Within r2SCAN, orthorhombic CaPd₂P (No. 62) is found to have a volume of the unit cell (Z = 4) of 276.3 Å³. cubic PtCu (No. 198) was studied in EAM (force field), where its volume of the unit cell equals 103.7 Å³ and its number of formula units Z equals 4. Within PBE, cubic SrTiO₃ (No. 221) is found to have a volume of the unit cell of 61.35 Å³, a number of formula units Z of 1 and a volume per atom of 12.27 Å³. trigonal KNaNb₂O₄ (No. 164) was studied in r2SCAN+rVV10, where its volume of the unit cell (8 atoms) equals 93.04 Å³ and its volume per atom equals 11.63 Å³. Within r2SCAN, rhombohedral Mg₄RhPd₂Ag (No. 166) is found to have a volume of the unit cell (hexagonal axes, Z = 3) of 381.4 Å³. Within r2SCAN, tetragonal Ta₄CrSi₃ (No. 140) is found to have a volume of the unit cell of 483.2 Å³, a number of atoms in the cell of 32 and a volume per atom of 15.10 Å³. cubic ZrZnCuIn (No. 216) was studied in rev-vdW-DF2, where its volume of the unit cell equals 278.6 Å³ and its number of atoms in the cell equals 16. Within PBEsol, hexagonal Ni₆AsP₂ (No. 174) is found to have a volume of the unit cell (9 atoms) of 100.9 Å³. Within rigid-ion Morse (force field), ZrGeO4 (Pmmm) is found to have a volume of the unit cell of 135.0 Å³ and a number of formula units Z of 2. Within r2SCAN, tetragonal Zn₂TiO₄ is found to have a volume of the unit cell (28 atoms) of 301.6 Å³ and a volume per atom of 10.77 Å³. Within mBEEF, tetragonal Zr₃Cu₂ (No. 139) is found to have a volume of the unit cell of 182.7 Å³, a number of formula units Z of 2 and a volume per atom of 18.27 Å³. Within r2SCAN, monoclinic Pd₅B (No. 14) is found to have a volume of the unit cell (24 atoms) of 332.6 Å³. tetragonal LuYO₂Cl₂ (No. 99) was studied in r2SCAN, where its volume of the unit cell equals 99.24 Å³ and its number of formula units Z equals 1. Within PET-OMat-S (machine-learned potential), PdCu3 (R-3m) is found to have a volume of the unit cell (hexagonal axes) of 153.2 Å³, a number of atoms in the cell of 12 and a volume per atom of 12.77 Å³. Within r2SCAN, tetragonal Ta₂VGa₂ (No. 127) is found to have a volume of the unit cell of 157.0 Å³, a number of atoms in the cell of 10 and a volume per atom of 15.70 Å³. rhombohedral Y₃Mg (No. 166) was studied in r2SCAN, where its volume of the unit cell (hexagonal axes) equals 382.4 Å³ and its number of formula units Z equals 3. rhombohedral GdAgO₂ (No. 166) was studied in SOGGA, where its volume of the unit cell (hexagonal axes) equals 200.7 Å³ and its number of formula units Z equals 3. Within MACE-MPA-0 (machine-learned potential), rhombohedral Ag₃AuS₂ (No. 166) is found to have a volume of the unit cell (hexagonal axes) of 472.2 Å³ and a number of atoms in the cell of 18. Rb (Fm-3m) was studied in r2SCAN+rVV10, where its volume of the unit cell (4 atoms) equals 368.8 Å³. orthorhombic Mg₈AuAl₂ (No. 71) was studied in MACE-MPA-0 (machine-learned potential), where its volume of the unit cell (Z = 2) equals 460.6 Å³. Within r2SCAN, orthorhombic BaSr₃Pd₂Ag₆Ga₈ (No. 42) is found to have a volume of the unit cell of 1744 Å³, a number of atoms in the cell of 80 and a volume per atom of 21.80 Å³. tetragonal Nb₅Te₄ (No. 87) was studied in PBEsol, where its volume of the unit cell (18 atoms) equals 383.3 Å³. Within PBEsol, rhombohedral RbLi₂InBr₆ (No. 148) is found to have a volume of the unit cell (hexagonal axes, 30 atoms) of 962.2 Å³. Within PET-OMAD-S (machine-learned potential), triclinic LiAgAl₂Se₃Te (No. 1) is found to have a volume of the unit cell of 198.8 Å³ and a number of atoms in the cell of 8.